Simulation summary

PdLa2Mg2 (space group I4/mmm, no. 139), biaxially strained by +3% in the (001) plane, cell otherwise fixed by HSE06 hybrid DFT => lowest zone-center optical phonon frequency (negative if imaginary) 43.92 cm-1